First-principles data

Br2 P1 Pb1 Sc1 (P-6m2) was studied in rVV10, where its volume of the conventional unit cell (Z = 1) equals 179.9 Å³.

NbMo2N3 (P-6m2) was studied in r2SCAN, where its conventional cell volume (12 atoms) equals 123.3 Å³ and its volume per atom equals 10.27 Å³.

Ga2 Ge2 Sr1 (P-3m1) was studied in r2SCAN, where its unit cell volume equals 116.1 Å³ and its number of atoms in the cell equals 5.

Within HSE06, TiSnO4 (Cmmm) is found to have a cell volume (12 atoms) of 133.9 Å³ and a volume per atom of 11.16 Å³.